Li2NiH5 (Imm2) / PBEsol / magnetic moment per formula unit 0.00 μB
NaBa3CoVO8 (P3m1) / r²SCAN / net magnetisation per formula unit 0.00 Bohr magnetons
TaSCl (R3m) / r²SCAN+rVV10 / magnetic moment 0.00 μB per formula unit
GeRu2O6 (Immm) / r²SCAN / net moment 0.00 μB/formula unit
SrNiMn2 (R3m) / HSE06 (remark: not the ground state) / magnetic moment per formula unit 9.31 μB
Tl3MoCl5 (C2) / r²SCAN+U+rVV10 / magnetic moment 0.00 μB/formula unit
GdTeCl (P4/nmm) / PBEsol+SOC (remark: other calculations of this phase find no net moment) / magnetic moment per formula unit 6.94 μB
RbSH (rubidium hydrosulfide) (P21/m) / r²SCAN / total magnetic moment 0.00 μB/formula unit
Ag2PdBr6 (R-3) / rev-vdW-DF2 / total magnetic moment per formula unit 0.00 μB
CsCl-type CoSi (Pm-3m) / HSE12s / total magnetic moment 0.94 μB per formula unit
Pb2CdTeO6 (P21/c) / r²SCAN / total magnetic moment per formula unit 0.00 μB
In7GeIrO8 (F-43m) / r²SCAN / total magnetic moment 0.00 μB/formula unit
La2Co3Te (R-3m) / r²SCAN / net moment 0.00 μB/formula unit
1T-platinum diselenide / HSE06+D3 / net magnetic moment 0.00 μB/formula unit
Fe2PtPd (Pmmm) / PBEsol (remark: another spin order may be lower) / magnetic moment per formula unit 6.54 μB
Mo2(OH)Cl5 (Pm) / HSE06+D3 / net magnetic moment 0.00 μB per formula unit